Simulation summary

trigonal Sr<sub>3</sub>Mn<sub>2</sub>IrO<sub>9</sub> in P-3m1, #164 by r2SCAN+U -> n(Mn 3d) per atom summed over filled states 4.9, band center ε_3d − E<sub>F</sub> of occupied Mn states -4.09 eV, n(Ir 5d) per atom summed over filled states 6.1, band center ε_5d − E<sub>F</sub> of occupied Ir states -5.67 eV, n(O 2p) per atom summed over filled states 5.1, band center ε_2p − E<sub>F</sub> of occupied O states -3.64 eV